Simulation summary

Within PBEsol, tetragonal Sc5SiTe4 (I4/m, tetragonal) is found to have a unit cell volume (Z = 2) of 471.4 Å³.
triclinic RbCdBiBr5Cl (P1, triclinic) was studied in PET-OMAD-S (machine-learned potential), where its unit cell volume equals 331.5 Å³ and its number of atoms in the cell equals 9.
monoclinic RbSc5Te4Se4 (Cm, monoclinic) was studied in r2SCAN, where its unit cell volume (28 atoms) equals 815.8 Å³.
tetragonal Ti4Nb9 (I4/m, tetragonal) was studied in r2SCAN, where its unit cell volume equals 459.9 Å³ and its number of atoms in the cell equals 26.
Mg2Ga2Sn3 (P-1) was studied in PBEsol, where its unit cell volume equals 162.8 Å³, its number of atoms in the cell equals 7 and its volume per atom equals 23.25 Å³.
trigonal NaVWCl6 (P312, trigonal) was studied in r2SCAN+U+rVV10, where its unit cell volume equals 217.6 Å³ and its number of atoms in the cell equals 9.
Within PBE+U, Rb2Ag4Co2O5 (P21/c) is found to have a unit cell volume (Z = 2) of 572.8 Å³.
tetragonal Mg2WAu3 (P4/mmm, tetragonal) was studied in SOGGA, where its unit cell volume (6 atoms) equals 98.83 Å³ and its volume per atom equals 16.47 Å³.
trigonal InAlP2 (P3m1, trigonal) was studied in LDA, where its unit cell volume equals 89.37 Å³ and its number of formula units Z equals 1.
monoclinic C12H16CdN2S8 (C2/m, monoclinic) was studied in rVV10, where its unit cell volume equals 1066 Å³, its number of atoms in the cell equals 78 and its volume per atom equals 13.66 Å³.
Within vdW-DF2, tetragonal Ni2PdCuIn8 (P422, tetragonal) is found to have a unit cell volume of 276.6 Å³, a number of atoms in the cell of 12 and a volume per atom of 23.05 Å³.
orthorhombic TiSi (Cmmm, orthorhombic) was studied in LDA, where its unit cell volume equals 54.94 Å³ and its number of atoms in the cell equals 4.
cubic ScPb2PS6 (Fm-3m, cubic) was studied in PET-OMAD-S (machine-learned potential), where its unit cell volume (Z = 4) equals 816.4 Å³.
trigonal Ga7AlTe2Se6 (P3m1, trigonal) was studied in rev-vdW-DF2, where its unit cell volume (16 atoms) equals 421.3 Å³.
Within r2SCAN, tetragonal Sc3AgIn2 (P4/mmm, tetragonal) is found to have a unit cell volume of 129.4 Å³ and a number of atoms in the cell of 6.
Sc4Cu3Zn (Pmmm) was studied in r2SCAN, where its unit cell volume (8 atoms) equals 138.6 Å³.
monoclinic Ba5InSe6 (C2/m, monoclinic) was studied in r2SCAN+rVV10, where its unit cell volume (Z = 2) equals 827.0 Å³ and its volume per atom equals 34.46 Å³.
Within PBE, orthorhombic Ni3SSe2 (Cmcm, orthorhombic) is found to have a unit cell volume of 418.7 Å³ and a number of formula units Z of 4.
rhombohedral PbSiCSn (R3m, rhombohedral) was studied in LDA, where its unit cell volume (hexagonal axes) equals 481.8 Å³ and its number of formula units Z equals 6.
trigonal HfWN (P3m1, trigonal) was studied in r2SCAN, where its unit cell volume (3 atoms) equals 40.75 Å³ and its volume per atom equals 13.58 Å³.
Within r2SCAN, cubic Co7Zn (Fm-3m, cubic) is found to have a unit cell volume of 356.8 Å³ and a number of atoms in the cell of 32.
Within PBEsol, monoclinic Pd3PtGe4 (Pm, monoclinic) is found to have a unit cell volume of 127.3 Å³, a number of atoms in the cell of 8 and a volume per atom of 15.91 Å³.
Within rigid-ion Morse (force field), tetragonal Ba2SnZrO6 (P4/mmm, tetragonal) is found to have a unit cell volume of 144.1 Å³, a number of formula units Z of 1 and a volume per atom of 14.41 Å³.
monoclinic PdAl2O4 (P2_1/c, monoclinic) was studied in r2SCAN+rVV10, where its unit cell volume equals 680.4 Å³, its number of atoms in the cell equals 70 and its volume per atom equals 9.720 Å³.